Calculated properties

Calculations on BaAu₂GeSeS₃ [P1] with r²SCAN+rVV10 and r²SCAN yield a maximum e31,f of a clamped film of 0.30 C m⁻² and an energy harvesting figure of merit in the optimum orientation of 0.76 GPa.